Calculated properties

Task: estimate the r²SCAN+U result for Cu$_{3}$TiO$_{4}$ (P2/m).
Answer: mean Bader charge (Cu) 0.81 e, mean Bader charge (Ti) 2.37 e and mean Bader charge (O) -1.20 e

Task: estimate the DFT-r2SCAN result for CsTe2O6 (Fd-3m).
Answer: mean Bader charge (Cs) 0.91 e, mean Bader charge (Te) 3.22 e and mean Bader charge (O) -1.23 e

Task: estimate the DFT-r2SCAN result for Gd$_{2}$SCl$_{4}$ (C2/c).
Answer: mean Bader charge (Gd) 2.08 e, mean Bader charge (S) -1.22 e and mean Bader charge (Cl) -0.73 e

Q: What does DFT-r2SCAN give for AgWSbO6 (P-31c)?
A: The mean Bader charge (Ag) is 0.81 e, the mean Bader charge (W) is 3.11 e, the mean Bader charge (Sb) is 3.06 e and the mean Bader charge (O) is -1.16 e.

Q: What does r²SCAN+U give for tavorite LiFe(SO$_{4}$)F?
A: The mean Bader charge (Li) is 0.92 e, the mean Bader charge (Fe) is 1.60 e, the mean Bader charge (S) is 4.09 e, the mean Bader charge (O) is -1.45 e and the mean Bader charge (F) is -0.82 e.

Q: What does DFT-r2SCAN give for CeEu$_{3}$O$_{6}$ (R$\bar{3}$)?
A: The mean Bader charge (Ce) is 2.30 e, the mean Bader charge (Eu) is 1.93 e and the mean Bader charge (O) is -1.35 e.

Task: estimate the r²SCAN+rVV10 result for Magnus' green salt (Pt(NH$_{3}$)$_{2}$Cl$_{2}$).
Answer: mean Bader charge (Pt) 0.66 e, mean Bader charge (N) -1.06 e, mean Bader charge (H) 0.43 e and mean Bader charge (Cl) -0.57 e

Task: estimate the r²SCAN+rVV10 result for Cs$_{2}$CoSe$_{2}$ (Ibam).
Answer: mean Bader charge (Cs) 0.76 e, mean Bader charge (Co) 0.73 e and mean Bader charge (Se) -1.13 e

Task: estimate the DFT-r2SCAN result for Mg$_{2}$Fe$_{3}$As (R$\bar{3}$m).
Answer: mean Bader charge (Mg) 1.57 e, mean Bader charge (Fe) -0.61 e and mean Bader charge (As) -1.31 e

Task: estimate the r²SCAN+rVV10 result for CsH$_{2}$TeCl$_{8}$ (P$\bar{1}$).
Answer: mean Bader charge (Cs) 0.89 e, mean Bader charge (H) 0.36 e, mean Bader charge (Te) 2.03 e and mean Bader charge (Cl) -0.45 e

Task: estimate the DFT-r2SCAN result for La$_{2}$Au$_{3}$ZnAl$_{4}$ (P$\bar{4}$m2).
Answer: mean Bader charge (La) 1.56 e, mean Bader charge (Au) -2.68 e, mean Bader charge (Zn) -0.75 e and mean Bader charge (Al) 1.41 e

Task: estimate the DFT-r2SCAN result for Sr2NbO4 (I4/mmm).
Answer: mean Bader charge (Sr) 1.59 e, mean Bader charge (Nb) 2.46 e and mean Bader charge (O) -1.41 e

Task: estimate the DFT-r2SCAN result for Li2AgNpO6 (C2/m).
Answer: mean Bader charge (Li) 0.91 e, mean Bader charge (Ag) 1.23 e, mean Bader charge (Np) 2.96 e and mean Bader charge (O) -1.00 e

Q: What does r²SCAN+rVV10 give for C$_{8}$H$_{8}$O$_{4}$Zn (P$\bar{1}$)?
A: The mean Bader charge (Zn) is 1.40 e, the mean Bader charge (H) is 0.04 e, the mean Bader charge (C) is 0.42 e and the mean Bader charge (O) is -1.27 e.

Q: What does r²SCAN+U give for FeClF (P4$_{2}$/mmc)?
A: The mean Bader charge (Fe) is 1.49 e, the mean Bader charge (Cl) is -0.70 e and the mean Bader charge (F) is -0.79 e.

Task: estimate the r²SCAN+rVV10 result for Cs$_{2}$GaBSe$_{4}$ (C2).
Answer: mean Bader charge (Cs) 0.81 e, mean Bader charge (Ga) 1.05 e, mean Bader charge (B) 0.79 e and mean Bader charge (Se) -0.87 e

Task: estimate the DFT-r2SCAN result for GePoO$_{4}$ (I4$_{1}$/amd).
Answer: mean Bader charge (Ge) 2.45 e, mean Bader charge (Po) 2.62 e and mean Bader charge (O) -1.27 e

Q: What does DFT-r2SCAN give for MgSi (P$\bar{1}$)?
A: The mean Bader charge (Mg) is 1.58 e and the mean Bader charge (Si) is -1.58 e.

Task: estimate the DFT-r2SCAN result for Fe$_{3}$Pd$_{3}$Pt$_{2}$ (Cmmm).
Answer: mean Bader charge (Fe) 0.78 e, mean Bader charge (Pd) -0.28 e and mean Bader charge (Pt) -0.74 e

Q: What does DFT-r2SCAN give for Na$_{6}$FeS$_{4}$ (P6$_{3}$mc)?
A: The mean Bader charge (Na) is 0.84 e, the mean Bader charge (Fe) is 0.96 e and the mean Bader charge (S) is -1.50 e.

Task: estimate the DFT-r2SCAN result for MgAu14Ga (P4/mmm).
Answer: mean Bader charge (Mg) 1.65 e, mean Bader charge (Au) -0.17 e and mean Bader charge (Ga) 0.76 e

Task: estimate the DFT-r2SCAN result for Rb$_{2}$Cd$_{2}$(SO$_{4}$)$_{3}$ (P2$_{1}$3).
Answer: mean Bader charge (Rb) 0.91 e, mean Bader charge (Cd) 1.51 e, mean Bader charge (S) 4.08 e and mean Bader charge (O) -1.42 e

Task: estimate the DFT-r2SCAN result for MnFe$_{2}$GaN (C2/m).
Answer: mean Bader charge (Mn) 0.75 e, mean Bader charge (Fe) 0.54 e, mean Bader charge (Ga) -0.27 e and mean Bader charge (N) -1.55 e

Task: estimate the DFT-r2SCAN result for VMo2Si6 (C222).
Answer: mean Bader charge (V) 0.90 e, mean Bader charge (Mo) 0.19 e and mean Bader charge (Si) -0.21 e

Task: estimate the DFT-r2SCAN result for CuRhIrS4 (Imma).
Answer: mean Bader charge (Cu) 0.59 e, mean Bader charge (Rh) 0.62 e, mean Bader charge (Ir) 0.66 e and mean Bader charge (S) -0.47 e

Task: estimate the DFT-r2SCAN result for La$_{2}$AuGa (P4/mmm).
Answer: mean Bader charge (La) 1.35 e, mean Bader charge (Au) -1.42 e and mean Bader charge (Ga) -1.28 e

Q: What does DFT-r2SCAN give for La4ZnSn3 (Pmm2)?
A: The mean Bader charge (La) is 1.29 e, the mean Bader charge (Zn) is -1.02 e and the mean Bader charge (Sn) is -1.38 e.

Q: What does DFT-r2SCAN give for MoFeP (P$\bar{6}$2m)?
A: The mean Bader charge (Mo) is 0.78 e, the mean Bader charge (Fe) is 0.21 e and the mean Bader charge (P) is -0.99 e.

Task: estimate the DFT-r2SCAN result for Mg3Cu2Al (Fd-3m).
Answer: mean Bader charge (Mg) 1.40 e, mean Bader charge (Cu) -2.48 e and mean Bader charge (Al) 0.74 e

Q: What does DFT-r2SCAN give for Sr$_{3}$Rh$_{4}$Pb$_{13}$ (Pm$\bar{3}$n)?
A: The mean Bader charge (Sr) is 1.38 e, the mean Bader charge (Rh) is -0.76 e and the mean Bader charge (Pb) is -0.09 e.

Q: What does r²SCAN+rVV10 give for TlPrP2Se6 (P21/c)?
A: The mean Bader charge (Tl) is 0.61 e, the mean Bader charge (Pr) is 1.90 e, the mean Bader charge (P) is 0.41 e and the mean Bader charge (Se) is -0.56 e.

Q: What does DFT-r2SCAN give for Ti$_{4}$MoAu$_{3}$ (P4/mmm)?
A: The mean Bader charge (Ti) is 1.33 e, the mean Bader charge (Mo) is -1.09 e and the mean Bader charge (Au) is -1.41 e.